DFT results

DFT-LDA predicts that HfZr<sub>4</sub>TiSn<sub>2</sub> (#12) (remark: doubtful: it includes the strain energy of another functional's geometry) has a formation energy from the elements of -0.34 eV atom⁻¹.
HSE predicts that BaSnTeO<sub>6</sub> (#149) has a calculated direct band gap of 4.65 eV, a calculated band gap with SOC of 4.56 eV and a calculated minimum direct band gap with spin-orbit coupling of 4.63 eV.
r²SCAN predicts that CuSn<sub>2</sub> (#225) has a volume of 22.1 Å³/atom.
r²SCAN predicts that PbSb2O6-type CaSb2O6 (P-31m) (at 600 K) has a cutoff frequency for 50% of the phonon heat transport in 100 nm grains of 99 cm⁻¹ and a cutoff frequency for 90% of the phonon heat transport in 100 nm grains of 302 cm⁻¹.